{"formula": "lithium cobalt phosphate (LiCoPO4)", "sg": "Cc", "xc": "r2SCAN+U", "unit-cell volume (Z = 4) [Å³]": 336.0}
{"formula": "CrCu2Na2Te4", "sg": "C2/m", "xc": "PBEsol", "unit-cell volume (18 atoms) [Å³]": 423.4}
{"formula": "V4SiC2S", "sg": "P-6m2", "xc": "rSCAN", "unit-cell volume (8 atoms) [Å³]": 90.04}
{"formula": "Zn3MgTe4", "sg": "P-4m2", "xc": "PBEsol+U", "unit-cell volume (8 atoms) [Å³]": 232.0}
{"formula": "CaTe", "sg": "P63/mmc", "xc": "r²SCAN", "unit-cell volume [Å³]": 391.2, "number of atoms in the cell": 12}
{"formula": "AlSiSe", "sg": "R-3m", "xc": "r2SCAN+D4", "unit-cell volume (hexagonal axes) [Å³]": 443.9, "number of formula units Z": 6}
{"formula": "TaLiSe2", "sg": "P-6m2", "xc": "r²SCAN", "unit-cell volume [Å³]": 74.49, "number of formula units Z": 1}
{"formula": "SnZrPb2O6", "sg": "P4/mmm", "xc": "PBE", "unit-cell volume [Å³]": 144.6, "number of atoms in the cell": 10}